Simulation summary

1. CoPd8 [I4/mmm]: r²SCAN + SOC hardness parameter κ 1.58, BH_max limit 37 kJ/m³, spin magnetisation 0.43 T
2. Mn5Rh6Sb [Immm]: r²SCAN + SOC hardness parameter κ 0.30, BH_max limit 266 kJ/m³, spin magnetisation 1.51 T
3. Ni2PtZn [I-4m2]: r²SCAN + SOC hardness parameter κ 3.57, BH_max limit 25 kJ/m³, spin magnetisation 0.35 T
4. MnVSe4 [C2/m]: r²SCAN + SOC hardness parameter κ 1.85, BH_max limit 30 kJ/m³, spin magnetisation 0.39 T